DFT results

MgCaO2 in Pmmn; RPA on RPBE's orbitals, for r²SCAN+rVV10's lowest face; surface energy γ (RPA): 0.78 J/m^2